{"formula": "BiRu2La5", "sg": "No. 140", "xc": "r2SCAN meta-GGA", "states at the Fermi level per eV per atom of its element (La 5d)": 0.82, "states at the Fermi level per eV per atom of its element (La 4f)": 0.080, "states at the Fermi level per eV per atom of its element (Ru 4d)": 0.31, "states at the Fermi level per eV per atom of its element (Bi 6s)": 0.017, "states at the Fermi level per eV per atom of its element (Bi 6p)": 0.16}